First-principles data

r2SCAN+rVV10 gives trigonal Hf2NI2 (P-3c1) a net magnetic moment of 0.00 μB per formula unit. GGA-PBEsol gives Na2NdBiSb (P4/nmm) (remark: another spin order may be lower) a net magnetic moment of 3.56 μB per formula unit.